Computed values

Calculations on Y8SnBi3Te4 (R-3m) with r2SCAN+rVV10 yield an EFG tensor eigenvalue Vzz for Sn of 1.29 ×10²¹ V/m², a Sn-site field-gradient asymmetry parameter of 0.00, an EFG tensor eigenvalue Vzz for Bi of 3.92 ×10²¹ V/m², a Bi-site field-gradient asymmetry parameter of 0.38, a magnitude of CQ(Bi) of 40.0 MHz and a highest pure quadrupole resonance frequency of bismuth of 6.59 MHz.
With r2SCAN+rVV10, we obtain for ordered CsI0.25Br0.75 (Cmmm) an EFG tensor eigenvalue Vzz for I of 0.78 ×10²¹ V/m², an I-site field-gradient asymmetry parameter of 0.83, a magnitude of CQ(I) of 13.0 MHz and a highest pure quadrupole resonance frequency of iodine of 3.54 MHz.
With r2SCAN meta-GGA, we obtain for Ga4La2SnZn3 (P-4m2) an EFG tensor eigenvalue Vzz for La of 4.96 ×10²¹ V/m², a La-site field-gradient asymmetry parameter of 0.67, a magnitude of CQ(La) of 24.7 MHz, a highest pure quadrupole resonance frequency of lanthanum of 5.05 MHz, an EFG tensor eigenvalue Vzz for Sn of -10.6 ×10²¹ V/m² and a Sn-site field-gradient asymmetry parameter of 0.00.
With r2SCAN meta-GGA, we obtain for BiCa2Ga3Pt4 (P-4m2) an EFG tensor eigenvalue Vzz for Ca of 1.78 ×10²¹ V/m², a Ca-site field-gradient asymmetry parameter of 0.32, a magnitude of CQ(Ca) of 1.76 MHz, a highest pure quadrupole resonance frequency of calcium of 0.373 MHz, an EFG tensor eigenvalue Vzz for Bi of -27.6 ×10²¹ V/m² and a Bi-site field-gradient asymmetry parameter of 0.00.
Calculations on KO12Se2V3 (P6_3) with r2SCAN meta-GGA yield an EFG tensor eigenvalue Vzz for K of 0.81 ×10²¹ V/m², a K-site field-gradient asymmetry parameter of 0.00, a magnitude of CQ(K) of 1.19 MHz, a highest pure quadrupole resonance frequency of potassium of 0.594 MHz, an EFG tensor eigenvalue Vzz for V of -5.85 ×10²¹ V/m² and a V-site field-gradient asymmetry parameter of 0.67.
With r2SCAN meta-GGA, we obtain for ThB4O8 (C2/c) an EFG tensor eigenvalue Vzz for Th of -37.6 ×10²¹ V/m², a Th-site field-gradient asymmetry parameter of 0.66, a magnitude of CQ(Th) of 2827 MHz and a highest pure quadrupole resonance frequency of thorium of 792 MHz.
Calculations on AgAl2LaPd (P4/nmm) with r2SCAN meta-GGA yield an EFG tensor eigenvalue Vzz for La of 2.59 ×10²¹ V/m², a La-site field-gradient asymmetry parameter of 0.00, a magnitude of CQ(La) of 12.9 MHz, a highest pure quadrupole resonance frequency of lanthanum of 2.77 MHz, an EFG tensor eigenvalue Vzz for Pd of 2.88 ×10²¹ V/m² and a Pd-site field-gradient asymmetry parameter of 0.00.
Calculations on CuP2Sc6 (P-62m) with r2SCAN meta-GGA yield an EFG tensor eigenvalue Vzz for Cu of 2.77 ×10²¹ V/m², a Cu-site field-gradient asymmetry parameter of 0.00, a magnitude of CQ(Cu) of 14.7 MHz, a highest pure quadrupole resonance frequency of copper of 7.36 MHz, an EFG tensor eigenvalue Vzz for P of 0.32 ×10²¹ V/m² and a P-site field-gradient asymmetry parameter of 0.00.
Calculations on Ag5Ga12Zn2 (C2/m) with r2SCAN meta-GGA yield an EFG tensor eigenvalue Vzz for Zn of -2.21 ×10²¹ V/m², a Zn-site field-gradient asymmetry parameter of 0.29, a magnitude of CQ(Zn) of 6.52 MHz and a highest pure quadrupole resonance frequency of zinc of 1.92 MHz.
With r2SCAN meta-GGA, we obtain for Hf4Mn (I4/m) an EFG tensor eigenvalue Vzz for Hf of 6.65 ×10²¹ V/m², a Hf-site field-gradient asymmetry parameter of 0.06, a magnitude of CQ(Hf) of 542 MHz, a highest pure quadrupole resonance frequency of hafnium of 116 MHz, an EFG tensor eigenvalue Vzz for Mn of -0.77 ×10²¹ V/m² and a Mn-site field-gradient asymmetry parameter of 0.00.
Calculations on AlS6ScY2 (R3) with r2SCAN meta-GGA yield an EFG tensor eigenvalue Vzz for Sc of -0.157 ×10²¹ V/m², a Sc-site field-gradient asymmetry parameter of 0.00, a magnitude of CQ(Sc) of 0.835 MHz, a highest pure quadrupole resonance frequency of scandium of 0.179 MHz, an EFG tensor eigenvalue Vzz for Al of 0.07 ×10²¹ V/m² and an Al-site field-gradient asymmetry parameter of 0.00.
Calculations on Ag3Ga2Sn2 (P-1) with r2SCAN meta-GGA yield an EFG tensor eigenvalue Vzz for Ga of -5.51 ×10²¹ V/m², a Ga-site field-gradient asymmetry parameter of 0.48, a magnitude of CQ(Ga) of 22.8 MHz, a highest pure quadrupole resonance frequency of gallium of 11.8 MHz, an EFG tensor eigenvalue Vzz for Sn of -8.14 ×10²¹ V/m² and a Sn-site field-gradient asymmetry parameter of 0.54.
With r2SCAN meta-GGA, we obtain for Li8CoN3 (C2/m) an EFG tensor eigenvalue Vzz for Co of -2.19 ×10²¹ V/m², a Co-site field-gradient asymmetry parameter of 0.48, a magnitude of CQ(Co) of 22.2 MHz and a highest pure quadrupole resonance frequency of cobalt of 4.64 MHz.
Calculations on BCuPt3 (C2/m) with r2SCAN meta-GGA yield an EFG tensor eigenvalue Vzz for Cu of 2.16 ×10²¹ V/m², a Cu-site field-gradient asymmetry parameter of 0.17, a magnitude of CQ(Cu) of 11.5 MHz, a highest pure quadrupole resonance frequency of copper of 5.76 MHz and a B-site field-gradient asymmetry parameter of 0.19.
Calculations on Al4PdRu3 (Pmmm) with r2SCAN meta-GGA yield an EFG tensor eigenvalue Vzz for Pd of 6.95 ×10²¹ V/m², a Pd-site field-gradient asymmetry parameter of 0.28, a magnitude of CQ(Pd) of 111 MHz and a highest pure quadrupole resonance frequency of palladium of 32.8 MHz.
With r2SCAN meta-GGA, we obtain for AuHK2O (P2_1/m) an EFG tensor eigenvalue Vzz for O of 13.7 ×10²¹ V/m², an O-site field-gradient asymmetry parameter of 0.04, a magnitude of CQ(O) of 8.51 MHz, a highest pure quadrupole resonance frequency of oxygen of 2.55 MHz, an EFG tensor eigenvalue Vzz for H of 4.34 ×10²¹ V/m² and a H-site field-gradient asymmetry parameter of 0.00.